Computed values

Na2AgRhCl6 (R3) | r2SCAN+D3(BJ) | unit cell volume (hexagonal axes): 712.4 Å³ | number of atoms in the cell: 30 | volume per atom: 23.75 Å³
CsCu5Se3 (Pmma) | r²SCAN | volume of the unit cell (Z = 2): 370.8 Å³
IrCu2Al3 (P-3m1) | rev-vdW-DF2 | unit cell volume (Z = 1): 80.13 Å³
Re₂CuKO₈ (P3̄) | r²SCAN | unit cell volume: 194.3 Å³ | number of atoms in the cell: 12 | volume per atom: 16.19 Å³
Al₂IrHf (Cmcm) | r²SCAN | volume of the conventional unit cell: 268.3 Å³ | number of formula units Z: 4
Cu₂Ag₃ (Fmmm) | PET-MAD-S 1.6 (machine-learned potential) | unit-cell volume (20 atoms): 300.1 Å³
BiRhTe (P213) | r²SCAN | unit-cell volume: 283.2 Å³ | number of atoms in the cell: 12 | volume per atom: 23.60 Å³
Nd2YMgO5Cl (P21/c) | r2SCAN+rVV10 | unit cell volume: 584.4 Å³ | number of atoms in the cell: 40
W₂Nb₃ (I4/mmm) | r2SCAN-L | unit cell volume: 171.9 Å³ | number of atoms in the cell: 10
Al₃Ta₂ (P4/m) | r²SCAN | conventional cell volume: 162.0 Å³ | number of atoms in the cell: 10
Cd₆Te₃SSe₂ (Cm) | SevenNet-l3i5 (machine-learned potential) | unit cell volume (Z = 2): 776.7 Å³ | volume per atom: 32.36 Å³
La₃PSe₂ (C2/m) | HSEsol | cell volume V: 326.3 Å³ | number of atoms in the cell: 12
GaAg₃Y (Pmmn) | r²SCAN | volume of the conventional unit cell: 196.0 Å³ | number of formula units Z: 2
BaO (P6₃/mmc) | SevenNet-l3i5 (machine-learned potential) | unit-cell volume: 103.0 Å³ | number of formula units Z: 2 | volume per atom: 25.75 Å³
ZrSi₅N₈ (Pm) | PBEsol | cell volume: 160.7 Å³ | number of formula units Z: 1
Fe₃Co₅ (Cmmm) | MEAM (force field) | volume of the conventional unit cell (16 atoms): 183.9 Å³
InAlSe₂ (P1) | rVV10 | unit cell volume: 108.1 Å³ | number of formula units Z: 1 | volume per atom: 27.03 Å³
NaBi (P4/mmm) | r²SCAN | unit cell volume (2 atoms): 56.51 Å³
PbSc2SnO6 (R3) | r²SCAN | volume of the conventional unit cell (hexagonal axes): 394.2 Å³ | number of atoms in the cell: 30
β-UO3 (P21) | optB86b-vdW | unit cell volume: 610.0 Å³ | number of atoms in the cell: 40 | volume per atom: 15.25 Å³
hcp Nb | PET-MAD-S 1.6 (machine-learned potential) | unit cell volume (2 atoms): 37.32 Å³ | volume per atom: 18.66 Å³
NiPt₂Fe (P4/mmm) | LDA | unit cell volume: 51.48 Å³ | number of formula units Z: 1
Pb4As2O (I4mm) | PBEsol | unit-cell volume (14 atoms): 356.1 Å³
Al₂TaTi (P2/m) | r2SCAN+SOC | unit cell volume (Z = 1): 67.12 Å³ | volume per atom: 16.78 Å³